Simulation summary

[r2SCAN] TaNiSi (Pnma): plasma frequency = 2.68 eV, rms Fermi velocity = 2.62 ×10⁵ m/s, resistivity times mean free path = 19.0 ×10⁻¹⁶ Ω m², lowest plasma frequency = 2.24 eV, highest plasma frequency = 3.18 eV, resistivity times mean free path along best axis = 13.1 ×10⁻¹⁶ Ω m²
[r2SCAN] Ta₁₄NbRu (Cmmm): field gradient Vzz (Nb) = 4.45 ×10²¹ V/m², field gradient's asymmetry (Nb) = 0.86, quadrupole coupling size (Nb) = 34.5 MHz, highest NQR line (Nb) = 5.38 MHz, field gradient Vzz (Ru) = -1.71 ×10²¹ V/m², field gradient's asymmetry (Ru) = 0.64
[r2SCAN] BiNiSe (P2₁3): interband ε2 (3 eV) = 17, interband ε2 (5 eV) = 7.6
[Boltzmann equation in PET-MAD, on a structure that the potential relaxed and DFT didn't] MgHgSe2 (I-42d), temperature: 300: mean lattice thermal conductivity at 300 K by the Boltzmann equation in a learned potential = 0.74 W/(m K), lattice thermal conductivity in its best direction at 300 K by the Boltzmann equation in a learned potential = 0.74 W/(m K), lattice thermal conductivity in its worst direction at 300 K by the Boltzmann equation in a learned potential = 0.74 W/(m K), ratio of the best direction's lattice thermal conductivity to the worst's at 300 K by the Boltzmann equation in a learned potential = 1.00, mean lattice thermal conductivity with one isotope of each element at 300 K by the Boltzmann equation in a learned potential = 0.75 W/(m K), mean width of the phonons, as a share of their frequency, at 300 K by the Boltzmann equation in a learned potential = 5.57 %
[r2SCAN+rVV10] RuW₂Se₄ (P1̄): volume = 21.2 Å³ per atom
[r2SCAN+rVV10] CaSn₂Te₃ (Immm): mean phonon frequency (Ca) = 155 cm-1, mean phonon frequency (Sn) = 71 cm-1, mean phonon frequency (Te) = 85 cm-1
[r2SCAN] Bi₅Ru₂O₁₂ (C2/m): mean Bader basin volume (Bi) = 17.8 Å³, mean Bader basin volume (Ru) = 10.4 Å³, mean Bader basin volume (O) = 13.6 Å³
[r2SCAN+SOC] Fe₂CoPt₈ (C2/m): spin magnetisation = 0.84 T
[derived from the RPA on the volume (on r2SCAN's orbitals)] fluorite ThO₂: mass of Th per volume by the RPA = 8.76 g/cm³
[r2SCAN] Sr₈PtAgAu₂ (P2/m): nearest neighbours (Sr–Pt) = 3.01 Å, nearest neighbours (Sr–Au) = 3.11 Å, nearest neighbours (Sr–Ag) = 3.19 Å
[r2SCAN] Y2ZnS4 (Pnma), at 300 K: lattice thermal conductivity (a) = 3.5 W/(m K), lattice thermal conductivity (b) = 5.0 W/(m K), lattice thermal conductivity (c) = 4.9 W/(m K)
[r2SCAN+U] MoO(PO₄) (Cc), (010) slab, 2 O (out of MoO₂) termination above Mo (out of MoO₂) and O, from the bulk band edges: surface electron affinity = 5.55 eV
[r2SCAN] Co13Ir2 (P-1), (212) surface: surface energy = 2.28 J/m²
[HSE06] ZrSnO₄ (C2/c): electronic permittivity = 4.43, refractive index = 2.10, birefringence = 0.090, reflectance below the gap = 0.127, electronic polarisability = 8.76 Å³ per formula unit
[r2SCAN+U+rVV10] Tl₄CrI₆ (P4/mnc): effective density of valence states at 300 K = 5.7e+20 per cm³, distance to the next valence band of its spin = 0.00 eV, distance to the valence top of the other spin = 0.61 eV
[r2SCAN] CuZnSe₂ (Pmn2₁): computed band gap = 0.00 eV
[r2SCAN] ordered La₇In₀.₅Al₀.₅ (P4/mmm): net moment = 0.00 μB per atom
[HSE06+SOC] Cu₂MoO₄ (Fddd), n-type carriers: Seebeck coefficient at 600 K (doping 1e+18 per cm³) = -776 μV/K, Seebeck coefficient at 600 K (doping 1e+19 per cm³) = -577 μV/K, Seebeck coefficient at 600 K (doping 1e+20 per cm³) = -380 μV/K, Seebeck coefficient at 600 K (doping 1e+21 per cm³) = -187 μV/K
[r2SCAN] Sc2Mg2PtAuZn2 (P-4m2): field gradient Vzz (Sc) = -0.70 ×10²¹ V/m², field gradient's asymmetry (Sc) = 0.82, quadrupole coupling size (Sc) = 3.72 MHz, highest NQR line (Sc) = 0.739 MHz, field gradient Vzz (Mg) = -0.18 ×10²¹ V/m², field gradient's asymmetry (Mg) = 0.86
[r2SCAN] Zr₃NiPdAuAl₃ (P6̄): field gradient Vzz (Zr) = -5.45 ×10²¹ V/m², field gradient's asymmetry (Zr) = 0.97, quadrupole coupling size (Zr) = 23.2 MHz, highest NQR line (Zr) = 6.17 MHz, field gradient Vzz (Ni) = -2.78 ×10²¹ V/m², field gradient's asymmetry (Ni) = 0.00
[HSE06] CaMg2F6 (C2/m), (20-1) surface, ending in F over Mg, from the bulk band edges: surface ionization energy = 10.28 eV
[r2SCAN] ScAl₂Ge (P4/mmm): colour CIELAB (L*) = 85, colour CIELAB (a*) = -1, colour CIELAB (b*) = 2, colour CIELAB (C*) = 2
[r2SCAN+U] RbMnP2O7 (P21/c), (110) surface, ending in O over half a plane of Rb2O2 and Rb, from the bulk band edges: surface electron affinity = 4.61 eV
[r2SCAN+rVV10] Cu₂CrS₄ (P4̄2m), at 600 K: median speed (heat carriers along the worst direction) = 1.5 km/s, median lifetime (heat carriers along the worst direction) = 13 ps
[r2SCAN] PaBN (Cmcm): net moment = 0.00 μB per atom
[r2SCAN] Ti9ZnIn2 (P4/mmm): density = 5.58 g/cm³
[r2SCAN+rVV10] La₂O₃-HfO₂-Sc₂O₃ glass (molar ratio 32.9:57.1:10) (remark: a learned potential made the glass): density = 7.197 g/cm³, Young's modulus = 105.564 GPa, mean coordination of the cations = 6.518, mean bond length = 2.298 Å, formation energy = -3.761 eV/atom
[r2SCAN+rVV10] Ag₃TeSe₂ (C2/m): reflectance (450 nm) = 32 %, reflectance (550 nm) = 29 %, reflectance (633 nm) = 30 %, reflectance (650 nm) = 30 %
[r2SCAN with HSE06 band edges] KSrCoH₆ (F4̄3m), Hᵢ defect, in equilibrium with the phases into which the crystal would decompose: formation energy with Fermi level at valence band top (charge +1) = -1.47 eV, formation energy with Fermi level at valence band top (charge 0) = 1.65 eV, formation energy with Fermi level at valence band top (charge -1) = 5.21 eV
[r2SCAN] CaAgZnIn (F4̄3m): reflectance (450 nm) = 62 %, reflectance (550 nm) = 75 %, reflectance (633 nm) = 81 %, reflectance (650 nm) = 81 %
[PET-MAD-S 1.6 (machine-learned potential)] MgSnBr₆ (P312): elastic constant C44 = 19.00 GPa, Poisson's ratio (Hill average) = 0.259, longitudinal speed of sound in a polycrystal = 3.529 km/s, transverse speed of sound in a polycrystal = 2.012 km/s, elastic Debye temperature = 218.4 K
[r2SCAN] ZnGa₂Al₄ (R3̄m): states at the Fermi level = 0.35 per eV per atom